NaScAs2O7 [C2, monoclinic]
functional: r2SCAN shifted to the HSE06 gap
index of refraction at 589 nm along a principal axis tilted 23° from a: 1.74
refractive index n for 589 nm light polarised at 35° to the c axis: 1.76
refractive index at 589 nm for light polarized along b: 1.77

Pb2CuNpS5 [Cmc21, orthorhombic]
functional: r2SCAN shifted to the HSE06 gap
refractive index along the a axis at 589 nm: 2.85
refractive index at 589 nm for light polarized along b: 3.11
refractive index along the c axis at 589 nm: 3.03

Zn2MnV3O8 [C2/m, monoclinic]
functional: r2SCAN+U shifted to the HSE06 gap
index of refraction at 589 nm along a principal axis tilted 10° from a: 2.27
refractive index n for 589 nm light polarised at 24° to the c axis: 2.66
refractive index at 589 nm for light polarized along b: 2.90

K3HgMn2Cl9 [P-3m1, trigonal]
functional: r2SCAN+U+rVV10 shifted to the HSE06 gap
refractive index perpendicular to the c axis at 589 nm: 1.87
refractive index along the c axis at 589 nm: 1.86

Ba4Ti3O10 [I4/mmm, tetragonal]
functional: r2SCAN shifted to the HSE06 gap
refractive index perpendicular to the c axis at 589 nm: 2.29
refractive index along the c axis at 589 nm: 2.32

Cs2AgF4 [Cmce, orthorhombic]
functional: r2SCAN shifted to the HSE06 gap
refractive index along the a axis at 589 nm: 1.67
refractive index at 589 nm for light polarized along b: 1.97
refractive index along the c axis at 589 nm: 1.97

CaFe2Si4O12 [C2, monoclinic]
functional: r2SCAN+U shifted to the HSE06 gap
refractive index n for 589 nm light polarised at 3° to the c axis: 1.77
refractive index at 589 nm for light polarized along b: 1.80
589 nm index of refraction with vibration direction approximately normal to (100): 1.82

Cs2MgPo2 [Ibam, orthorhombic]
functional: r2SCAN shifted to the HSE06 gap + SOC
refractive index along the a axis at 589 nm: 2.56
refractive index at 589 nm for light polarized along b: 2.56
refractive index along the c axis at 589 nm: 2.68

NH4(H3PO4)(H2PO4) [P21/c]
functional: r2SCAN+rVV10 shifted to the HSE06 gap
index of refraction at 589 nm along a principal axis tilted 37° from a: 1.49
refractive index at 589 nm for light polarized along b: 1.54
refractive index n for 589 nm light polarised at 24° to the c axis: 1.55

CuNbO3 [P-1, triclinic]
functional: r2SCAN shifted to the HSE06 gap
index of refraction at 589 nm along a principal axis tilted 34° from a: 2.55
n(589 nm) at 35° from the b axis: 2.78
refractive index n for 589 nm light polarised at 40° to the c axis: 3.23

LaCeBr5 [P21/m, monoclinic]
functional: r2SCAN+U shifted to the HSE06 gap
refractive index at 589 nm for light polarized along b: 1.20
refractive index n for 589 nm light polarised at 28° to the c axis: 2.05
index of refraction at 589 nm along a principal axis tilted 27° from a: 2.48

NaSr2AlP3 [C2/m, monoclinic]
functional: r2SCAN shifted to the HSE06 gap
refractive index at 589 nm for light polarized along b: 2.91
refractive index n for 589 nm light polarised at 13° to the c axis: 2.93
index of refraction at 589 nm along a principal axis tilted 30° from a: 3.15

BiSbO3 [Pnnm, orthorhombic]
functional: r2SCAN+rVV10 shifted to the HSE06 gap
refractive index along the a axis at 589 nm: 2.28
refractive index at 589 nm for light polarized along b: 2.29
refractive index along the c axis at 589 nm: 2.47

GaP2O6F [C2/c, monoclinic]
functional: r2SCAN shifted to the HSE06 gap
refractive index along the c axis at 589 nm: 1.54
refractive index at 589 nm for light polarized along b: 1.56
RI (589 nm, ⊥ bc plane): 1.58

PrCo(CN)6 [P63/mmc, hexagonal]
functional: r2SCAN shifted to the HSE06 gap
refractive index perpendicular to the c axis at 589 nm: 1.56
refractive index along the c axis at 589 nm: 1.58

LiTlZnBr4 [P21/m]
functional: r2SCAN+rVV10 shifted to the HSE06 gap
refractive index at 589 nm for light polarized along b: 1.96
index of refraction at 589 nm along a principal axis tilted 4° from a: 1.99
index of refraction at 589 nm almost perpendicular to the ab-plane: 2.04

Ca3BiP [Pnma, orthorhombic]
functional: r2SCAN+rVV10 shifted to the HSE06 gap
refractive index along the a axis at 589 nm: 4.07
refractive index at 589 nm for light polarized along b: 3.97
refractive index along the c axis at 589 nm: 3.92

C16H18Cu4I4N6 [P-1]
functional: r2SCAN+rVV10 shifted to the HSE06 gap
n(589 nm) at 39° from the b axis: 1.84
refractive index n for 589 nm light polarised at 31° to the c axis: 2.04
index of refraction at 589 nm along a principal axis tilted 41° from a: 2.49

CrTaO4 [Cmmm, orthorhombic]
functional: r2SCAN+U shifted to the HSE06 gap
refractive index along the a axis at 589 nm: 2.38
refractive index at 589 nm for light polarized along b: 2.12
refractive index along the c axis at 589 nm: 2.35

Ag3PSe4 [Pmn21, orthorhombic]
functional: r2SCAN shifted to the HSE06 gap
refractive index along the a axis at 589 nm: 3.06
refractive index at 589 nm for light polarized along b: 3.28
refractive index along the c axis at 589 nm: 3.26

LuBr2Cl [C2/m, monoclinic]
functional: r2SCAN+rVV10 shifted to the HSE06 gap
refractive index n for 589 nm light polarised at 40° to the c axis: 1.85
refractive index at 589 nm for light polarized along b: 1.87
index of refraction at 589 nm along a principal axis tilted 20° from a: 1.90

Ra2NiF6 [I4/mmm, tetragonal]
functional: r2SCAN+U shifted to the HSE06 gap
refractive index perpendicular to the c axis at 589 nm: 1.62
refractive index along the c axis at 589 nm: 1.61

RbFeF3 [Cmmm]
functional: r2SCAN+U shifted to the HSE06 gap
refractive index along the a axis at 589 nm: 1.55
refractive index at 589 nm for light polarized along b: 1.54
refractive index along the c axis at 589 nm: 1.54

Ag2RuF6 [C2/m, monoclinic]
functional: r2SCAN shifted to the HSE06 gap
n(589 nm) at 16° from the b axis: 1.87
refractive index n for 589 nm light polarised at 21° to the c axis: 1.89
index of refraction at 589 nm along a principal axis tilted 14° from a: 1.92

C6H12Cl4N2O2Sn [P-1, triclinic]
functional: r2SCAN+rVV10 shifted to the HSE06 gap
n(589 nm) at 40° from the b axis: 1.66
refractive index n for 589 nm light polarised at 33° to the c axis: 1.71
index of refraction at 589 nm along a principal axis tilted 31° from a: 1.76

BiMnGaO5 [Pbam, orthorhombic]
functional: r2SCAN+U shifted to the HSE06 gap
refractive index along the a axis at 589 nm: 2.47
refractive index at 589 nm for light polarized along b: 2.58
refractive index along the c axis at 589 nm: 2.56